When In3GaP4 [Pmm2] is calculated with HISS, the unit-cell volume is 190.5 Å³, the number of atoms in the cell is 8 and the volume per atom is 23.81 Å³. When LiB<sub>2</sub>C<sub>2</sub> [Pnnm] is calculated with r2SCAN, the unit-cell volume (Z = 2) is 89.70 Å³ and the volume per atom is 8.970 Å³. When Mg<sub>6</sub>VO<sub>8</sub> [Fm-3m] is calculated with HSE06, the unit-cell volume (Z = 4) is 591.0 Å³ and the volume per atom is 9.850 Å³. When In5As4Sb [R3m] is calculated with r2SCAN, the unit-cell volume (hexagonal axes) is 894.6 Å³ and the number of formula units Z is 3.